Bi10Mo3O24 (C2, no. 5), Sn dopant on a Bi site, direct coordinates 0.24 0.48 0.81, Wyckoff symbol 4c by r²SCAN with HSE06 band edges → trap level E_t − E_v (-/+) 2.11 eV, trap depth E_c − E_t (-/+) 1.71 eV
YAlO3 (Pmc21, no. 26) by r²SCAN → highest polar LO phonon frequency 890 cm⁻¹
NiAuPb2 (P-3m1, no. 164), -1.2% (10-10) biaxial strain by r²SCAN → lowest zone-center optical phonon frequency (negative if imaginary) 76.33 cm⁻¹
DySb2AsSe5S (P21/m, no. 11) by Meep, on r²SCAN with the gap of HSE06 → wire-grid extinction ratio (ER) at λ = 365 nm 54.2 dB, optical transmission through the wire-grid polarizer (WGP) at 365 nm 59 %